YNi4B4 (P42/n) by DFT (r2SCAN) → volume 10 Å3/atom
(H$_3$O)MgF$_3$·6H$_2$O (#146) by r2SCAN+D3 → calculated minimum direct band gap 6.41 eV